When Ge₄Sb₂S₇ (space group R3̄m, rhombohedral) (-2% uniaxial strain along [1-100]) is calculated with r2SCAN+rVV10, the mean transverse strain is 0.555 %.
When GdCuSTe (space group R3̄m, rhombohedral) (-0.5% uniaxial strain along [0001]) is calculated with PBEsol, the mean transverse strain is 0.150 %.